Simulation summary

r2SCAN meta-GGA run on monoclinic La8Ga2Si [C2/m, No. 12] finished: energy above hull (E_hull) = 47 meV per atom, cohesion energy = 4.19 eV atom⁻¹, total DOS at the Fermi energy = 0.92 per eV per atom, γ_bare = 23.8 mJ/(mol K²), crystal density = 6.33 g/cc